Calculated properties

With rVV10, we obtain for Ge₂BiSbS₅ in No. 160 a volume of the conventional unit cell (hexagonal axes) of 663.4 Å³ and a number of atoms in the cell of 27.
With MEAM (force field), we obtain for MnFe2 in Cmme a volume of the conventional unit cell of 143.1 Å³, a number of atoms in the cell of 12 and a volume per atom of 11.92 Å³.
Calculations on ordered Sc₀.₅In₀.₅N in No. 156 with SevenNet-l3i5 (machine-learned potential) yield a volume of the conventional unit cell of 179.9 Å³ and a number of atoms in the cell of 12.
Calculations on Ag₂Bi₂Al₂S₃Cl₈ in No. 190 with r²SCAN+rVV10 yield a volume of the conventional unit cell of 905.8 Å³ and a number of formula units Z of 2.
With MACE-MPA-0 (machine-learned potential), we obtain for ordered Hf₀.₅Zr₀.₅Zn in No. 225 a volume of the conventional unit cell (16 atoms) of 292.1 Å³ and a volume per atom of 18.26 Å³.
Calculations on Mn₆Fe₇ in No. 12 with r2SCAN yield a volume of the conventional unit cell of 326.8 Å³, a number of atoms in the cell of 26 and a volume per atom of 12.57 Å³.
Calculations on K₂HfTeO₆ in No. 225 with r²SCAN+rVV10 yield a volume of the conventional unit cell of 509.6 Å³, a number of atoms in the cell of 40 and a volume per atom of 12.74 Å³.
With PBEsol, we obtain for Mg3Hg3S2Te4 in P3m1 a volume of the conventional unit cell of 365.6 Å³ and a number of formula units Z of 1.
Calculations on Cd₂In₂O₅ in No. 160 with PBEsol yield a volume of the conventional unit cell (hexagonal axes, 27 atoms) of 394.4 Å³.
Calculations on TiWRu4Al2 in P4/mmm with PBEsol yield a volume of the conventional unit cell (8 atoms) of 110.4 Å³.
With rev-vdW-DF2, we obtain for tin(II) oxide in No. 14 a volume of the conventional unit cell (Z = 4) of 161.0 Å³.
Calculations on Cu₂As₂S₃TeSe₂ in No. 8 with PET-OMAD-S (machine-learned potential) yield a volume of the conventional unit cell of 463.4 Å³ and a number of formula units Z of 2.